1. Hg2SSe4Zn3 (R3m, rhombohedral), +3.6% biaxial strain in the (11-20) plane: PBEsol minimum optical phonon frequency ω_min at the Γ point (imaginary modes negative) 22.51 cm^-1